First-principles data

With vdW-DF-cx, we obtain for Rh2CdHg3 (Cmmm) (-1.5% uniaxial strain along [010]) a density of electronic states g(E) within roughly 0.2 eV on either side of the Fermi level of 0.386 states/eV per atom. Calculations on cubic SrTiO3 (Pm-3m) with DFT (LDA) yield a computed lowest direct bandgap of 2.126 eV. Experiment gives SrTiO3 (Pm-3m) a smallest direct gap of 3.75 eV (cubic perovskite). With DFT (r2SCAN), we obtain for a random substitutional alloy of BaSn0.238Ti0.762O3 (Pm-3m) a cell volume per atom of 13.2 Å^3/atom. Calculations on SbF2 (P-3) (start: HSE06) with G₀W₀@HSE06 with spin-orbit coupling yield a class margin from G₀W₀ quasiparticle energies of 0.44 eV. With DFT (r2SCAN), we obtain for cobalt palladium rhodium sulfide (CoPdRhS4) (Imma) a cell volume per atom of 16.4 Å^3/atom. With DFT (r2SCAN), we obtain for La6In5Bi (Immm) an absorptive part of the interband relative permittivity at 0.5 eV of 52, an absorptive part of the interband relative permittivity at 0.75 eV of 43, an absorptive part of the interband relative permittivity at 1 eV of 28, an absorptive part of the interband relative permittivity at 1.25 eV of 25, an absorptive part of the interband relative permittivity at 1.5 eV of 23 and an absorptive part of the interband relative permittivity at 2 eV of 23. Calculations on a Ge atom occupying an As lattice site in Rb2AgAs3Se6 (P21/c) (site 4e at 0.34 0.54 0.37) with hybrid DFT (HSE06) yield a (+1/0) donor level above the valence band of 0.41 eV, a (+1/0) donor level below the conduction band of 1.72 eV, a (0/−1) acceptor level above the valence band of 0.84 eV and a (0/−1) acceptor level below the conduction band of 1.30 eV. With DFT (r2SCAN), we obtain for calcium yttrium indium oxide (CaYIn4O8) (R3m) a CIE L* of 25, a colour parameter a* of 12, a b* coordinate in CIELAB colour space of -13 and a CIE 1976 a,b chroma of 18.